Calculated properties

According to BEEF-vdW, LaCr2Si2 (I4/mmm) (+1.6% uniaxial strain along [110]) has a density of states within about 0.2 eV of the Fermi level of 0.563 states/eV per atom and a largest spin moment on one atom of 2.364 μB.

At the LDA (VWN) level, black P (Cmce) shows a density of states within about 0.2 eV of the Fermi level of 0.037 states/eV per atom.

According to SCAN, MnFeB8 (P2/m) has a density of states within about 0.2 eV of the Fermi level of 0.166 states/eV per atom, a spin polarisation near the Fermi level of -34.29 % and a largest spin moment on one atom of 0.691 μB.

At the MS2 level, B11 TiAu (P4/nmm) shows a density of states within about 0.2 eV of the Fermi level of 0.525 states/eV per atom and a mean Fermi velocity of 4.262 10⁵ m/s.

According to rVV10, FeGeO3 (Pmma) has a density of states within about 0.2 eV of the Fermi level of 0.405 states/eV per atom, a spin polarisation near the Fermi level of -91.61 %, a shear modulus (Hill average) of 24.73 GPa, a Young's modulus (Hill average) of 66.45 GPa, a largest spin moment on one atom of 3.486 μB and a Poisson's ratio (Hill average) of 0.343.

At the hybrid DFT (HSE06) level, a (010)-oriented film of IrRh2In3 (about 13 Å thick ({110} on the underlying cubic axes), with Ga for the outermost In) shows a density of states within about 0.2 eV of the Fermi level of 0.360 states/eV per atom.

At the r2SCAN+SOC level, Mo2Al (P-3m1) shows a density of states within about 0.2 eV of the Fermi level of 0.469 states/eV per atom and a mean Fermi velocity of 6.273 10⁵ m/s.

According to DFT (PBEsol), half-Heusler LiInSn has a density of states within about 0.2 eV of the Fermi level of 0.061 states/eV per atom, a shear modulus (Hill average) of 24.41 GPa, a Young's modulus (Hill average) of 60.94 GPa, an elastic constant C11 of 64.78 GPa, an elastic constant C12 of 28.18 GPa and an elastic constant C44 of 29.60 GPa.

At the DFT (r2SCAN) level, Rh2Ni3 (Immm) shows a density of states within about 0.2 eV of the Fermi level of 1.031 states/eV per atom, a spin polarisation near the Fermi level of -61.27 % and a largest spin moment on one atom of 0.881 μB.

At the vdW-DF-cx level, Nb5Te2 (I4/mmm) (+1% biaxial strain in the (001) plane) shows a density of states within about 0.2 eV of the Fermi level of 0.850 states/eV per atom.

At the optB88-vdW level, ZnSb2 (I4122) (on the lattice of CdSb2) shows a density of states within about 0.2 eV of the Fermi level of 0.264 states/eV per atom.

At the DFT (r2SCAN) level, Ti4CoCu (P4/mmm) (-0.5% biaxial strain in the (110) plane) shows a density of states within about 0.2 eV of the Fermi level of 0.592 states/eV per atom, a spin polarisation near the Fermi level of 2.44 %, a largest spin moment on one atom of 1.157 μB, an energy relative to the unstrained cell of 0.589 meV/atom and a mean in-plane stress, positive in tension of -1.087 GPa.

According to MS0, Ti2MnFeIr2Al2 (P-4m2) has a density of states within about 0.2 eV of the Fermi level of 0.431 states/eV per atom, a spin polarisation near the Fermi level of -87.06 % and a largest spin moment on one atom of 1.001 μB.

At the DFT (LDA) level, Rb2In2PbSn (P4mm) (+5.4% shear strain between [001] and [110]) (remark: doubtful) shows a density of states within about 0.2 eV of the Fermi level of 0.177 states/eV per atom.

According to TM, tetragonal molybdenum digermanide (+1.6% uniaxial strain along [110], other dimensions held) has a density of states within about 0.2 eV of the Fermi level of 0.202 states/eV per atom, a mean Fermi velocity of 4.100 10⁵ m/s, an energy relative to the unstrained cell of 4.054 meV/atom and a uniaxial stress, positive in tension of 6.092 GPa.

At the DFT (LDA) level, CoGaGe(100) (P4/nmm) (11.8 Å film) shows a density of states within about 0.2 eV of the Fermi level of 0.465 states/eV per atom, a largest spin moment on one atom of 0.000 μB and a spin polarisation near the Fermi level of 7.80 %.

According to DFT (PBEsol), TiS (titanium monosulphide) (P-6m2) (+2.4% biaxial strain in the (11-20) plane, other dimensions held) has a density of states within about 0.2 eV of the Fermi level of 0.185 states/eV per atom, a mean Fermi velocity of 2.068 10⁵ m/s, an energy relative to the unstrained cell of 19.37 meV/atom and a mean in-plane stress, positive in tension of 8.640 GPa.

According to MGGAC, PdTe2 (palladium ditelluride) (P-3m1) (-1.5% biaxial strain in the (10-10) plane) has a density of states within about 0.2 eV of the Fermi level of 0.455 states/eV per atom and a mean Fermi velocity of 6.227 10⁵ m/s.

At the DFT (r2SCAN) level, TaSi3C4 (Amm2) shows a density of states within about 0.2 eV of the Fermi level of 0.235 states/eV per atom.

At the DFT (PBEsol) level, HfAg4Zn5(110) (P4/mmm) (6.5 Å film) shows a density of states within about 0.2 eV of the Fermi level of 0.443 states/eV per atom.

According to DFT (LDA), ordered Ta0.5Nb0.5Ni (P4/mmm) (on the lattice of TaNbRu2) has a density of states within about 0.2 eV of the Fermi level of 1.425 states/eV per atom and a mean Fermi velocity of 2.537 10⁵ m/s.

According to r2SCAN+D4, SrAgO2 (P4/mmm) (-0.8% uniaxial strain along [001]) has a density of states within about 0.2 eV of the Fermi level of 0.153 states/eV per atom, a mean Fermi velocity of 8.361 10⁵ m/s, an energy relative to the unstrained cell of 0.412 meV/atom and a uniaxial stress, positive in tension of -1.138 GPa.

According to optB88-vdW, Sr2IrGe (R3m) has a density of states within about 0.2 eV of the Fermi level of 0.912 states/eV per atom.

At the MS-PBEl level, TaRu8 (I4/mmm) shows a density of states within about 0.2 eV of the Fermi level of 1.056 states/eV per atom.

According to vdW-DF-cx, MoRu5 (Cmmm) (at 3 GPa) has a density of states within about 0.2 eV of the Fermi level of 1.098 states/eV per atom.

According to SOGGA, NiAgCu2 (P2/m) (-1% biaxial strain in the (100) plane) has a density of states within about 0.2 eV of the Fermi level of 0.519 states/eV per atom, a mean Fermi velocity of 5.022 10⁵ m/s, an energy relative to the unstrained cell of 2.645 meV/atom and a mean in-plane stress, positive in tension of -3.327 GPa.

According to optB88-vdW, a (101) film of Mg2HfZn3 (about 12 Å thick ({310} on the underlying cubic axes)) has a density of states within about 0.2 eV of the Fermi level of 0.508 states/eV per atom.

At the MS0 level, YAu2Ga3 (P6/mmm) shows a density of states within about 0.2 eV of the Fermi level of 0.290 states/eV per atom.

According to hybrid DFT (HSE06), ordered Zr0.5Ti0.5Pd(110) (P4/mmm) (8.7 Å film) has a density of states within about 0.2 eV of the Fermi level of 0.780 states/eV per atom.

According to hybrid DFT (HSE06), MgY2Rh2 (Immm) (at 6 GPa) has a density of states within about 0.2 eV of the Fermi level of 0.404 states/eV per atom.

According to hybrid DFT (HSE06), GeSi6C (P3m1) (on the lattice of SnSi6C) has a density of states within about 0.2 eV of the Fermi level of 0.030 states/eV per atom.

At the r2SCAN+D3(BJ)-ATM level, TiTaO4(010) (P2/c) (16.9 Å film) shows a density of states within about 0.2 eV of the Fermi level of 0.164 states/eV per atom, a spin polarisation near the Fermi level of 99.77 % and a largest spin moment on one atom of 0.724 μB.